DFT results

Calculations on Y6Ag5 (space group Immm) with r²SCAN yield an unscreened Drude plasma frequency ħω_p of 3.16 eV, a minimum unscreened plasma energy over polarizations of 2.41 eV, an energy of the lowest plasmon mode of 11.47 eV, a plasmonic figure of merit −ε′/ε″ at 633 nm of 0.55, an absorptance averaged over the solar spectrum in the opaque limit of 39 % and a fraction of daylight transmitted by a 10-nm-thick film of 49 %.
Calculations on Al8Sb7As (space group Fmm2) with PET-OMAD-S+D3(BJ) (machine-learned potential) yield an elastic Debye temperature θD of 284.4 K.
Calculations on Na5CoO2Te (space group P4/mmm) with r²SCAN yield a maximum integrated spin magnetization within an atomic sphere of 1.68 Bohr magnetons.
Calculations on S_Si in Ag2BeSiS4 (space group I-4) (growth conditions giving the lowest defect formation energy) with r²SCAN with HSE06 band edges yield a defect formation energy ΔHD,q (q = +2, EF = EV) of 1.38 eV, a defect formation energy ΔHD,q (q = +1, EF = EV) of 1.62 eV, a defect formation energy ΔHD,q (q = 0, EF = EV) of 2.59 eV, a defect formation energy ΔHD,q (q = -1, EF = EV) of 4.12 eV, a defect formation energy ΔHD,q (q = -2, EF = EV) of 6.01 eV and a defect formation energy ΔHD,q (q = -3, EF = EV) of 8.96 eV.
With GGA-PBEsol, we obtain for KCaI2Br (space group Cmcm) a formation energy of -1.87 eV atom⁻¹.
With HSE, we obtain for Y6SnGe2Se3 (space group C2/m) a theoretical band gap with SOC of 0.00 eV.
Calculations on Ag2Cr2RhS6 (space group C2/m) (temp. 300 K) with r²SCAN yield a cubic anharmonic force as a percentage of the harmonic force at classical thermal displacements of 18, a percent 4-phonon contribution to τ⁻¹ of heat-carrying phonons of 16 and a coherence contribution to lattice thermal conductivity in percent of 3.
Calculations on BaAu2SbSe4 (space group I222) with r²SCAN+rVV10 yield a net magnetic moment μ of 0.11 μ_B/atom.
Calculations on NiSi2Se5F (space group P1) with r²SCAN+rVV10 yield a maximum atomic magnetic moment μ_max of 0.63 Bohr magnetons, a μ_0M_s of 0.00 T and an absolute value of the spin polarization at EF of 38 %.
With r²SCAN, we obtain for Ta3NiC (space group Cmcm) a principal component of the electric field gradient at the nickel site of -6.43 ×10²¹ V/m², a η of the EFG at Ni of 0.40, an absolute value of the nuclear quadrupole coupling constant of nickel of 25.2 MHz, a highest nuclear quadrupole resonance frequency of nickel of 12.9 MHz, a principal component of the electric field gradient at the carbon site of 0.16 ×10²¹ V/m² and a η of the EFG at C of 0.88.
With r²SCAN, we obtain for BaSrW2O8 (space group I-4m2) an effective mass of holes in the a–b plane of 3.4 m0 and an effective mass of holes in the c direction of 4.9 m0.
Calculations on C28H16N2 (space group C2/c) (shear strain of +1.2% between the [010] and [001] directions) with rVV10 yield a hole effective mass (harmonic mean over directions) of 4.102 m0, a strain-induced change in total energy of -0.014 meV/atom and a tangential stress of 0.023 GPa.
Calculations on C7H4F2Se (space group P21/m) (at 0.5 GPa) with HSE06+D3 yield a cell volume per atom of 13.2 Å3/atom.
Calculations on Nb3Au (space group Pm-3n) with r²SCAN+SOC yield a density of states within about 0.4 eV of the Fermi energy of 1.144 states/eV per atom.
Calculations on Mg3ZnSe4 (space group P-43m) with r²SCAN+rVV10 with HSE06 band edges yield an n-type pinning energy below the conduction band minimum of -0.14 eV.
Calculations on LaMoFe11 (space group Imm2) with r²SCAN yield a formation energy of 0.11 eV atom⁻¹.